Ca$_2$Pd$_4$As$_3$P [P$\bar{4}$m2, tetragonal] / r2SCAN meta-GGA / unit cell volume: 186.9 Å³ / number of atoms in the cell: 10
Na$_5$Li$_3$ [Im$\bar{3}$m, cubic] / HSE06 hybrid DFT / volume of the conventional unit cell: 499.8 Å³ / number of formula units Z: 2
Ag$_2$PdCl$_6$ [P312, trigonal] / r2SCAN meta-GGA / unit cell volume: 207.7 Å³ / number of formula units Z: 1
AlB$_2$N$_2$P [P3m1, trigonal] / r²SCAN-L / unit cell volume: 56.66 Å³ / number of formula units Z: 1
HfCo$_4$Ge$_6$ [I$\bar{4}$2m, tetragonal] / MACE-MPA-0 (machine-learned potential) / volume of the unit cell (Z = 2): 325.7 Å³
TiNi$_2$Au [Fm$\bar{3}$m, cubic] / DFT (PBEsol) / volume of the conventional unit cell (16 atoms): 209.3 Å³
Zn$_2$TiSnO$_6$ [R3, rhombohedral] / rigid-ion Morse (force field) / cell volume V (hexagonal axes): 323.4 Å³ / number of atoms in the cell: 30 / volume per atom: 10.78 Å³
Sc$_2$Rh$_4$InAl [P4/mmm, tetragonal] / r2SCAN meta-GGA / cell volume V: 124.5 Å³ / number of formula units Z: 1